DFT-r2SCAN predicts that FeN (F-43m) has a vib. entropy (100 K) of 8.2 J/(mol K), a vib. entropy (200 K) of 23.2 J/(mol K), a vib. entropy (298 K) of 36.4 J/(mol K), a vib. entropy (600 K) of 66.2 J/(mol K) and a vib. entropy (1000 K) of 90.4 J/(mol K).
r2SCAN+rVV10 predicts that LaSn2S4 (Cmcm) has a convex hull distance ΔE_hull of 126 meV atom⁻¹, a cohesion energy of 4.49 eV/atom, a density of states at the Fermi level of 0.43 per eV per atom, a bare linear specific-heat coefficient γb of 7.07 mJ/(mol K²), a ρ_calc of 4.93 g cm⁻³ and a ΔHf (incl. SOC) of -1.134 eV/atom.
DFT-r2SCAN gives Co5Ga3 (Cmmm) a constant-volume heat capacity at 50 K of 33.6 J/(mol K), a constant-volume heat capacity at 100 K of 108.0 J/(mol K), a constant-volume heat capacity at 200 K of 168.0 J/(mol K), a constant-volume heat capacity at 298 K of 184.8 J/(mol K), a constant-volume heat capacity at 600 K of 196.0 J/(mol K) and a constant-volume heat capacity at 1000 K of 198.4 J/(mol K).
DFT-r2SCAN predicts that half-Heusler YPdBi has a constant-volume heat capacity at 50 K of 33.6 J/(mol K), a constant-volume heat capacity at 100 K of 58.8 J/(mol K), a constant-volume heat capacity at 200 K of 70.2 J/(mol K), a constant-volume heat capacity at 298 K of 72.6 J/(mol K), a constant-volume heat capacity at 600 K of 74.4 J/(mol K) and a constant-volume heat capacity at 1000 K of 74.7 J/(mol K).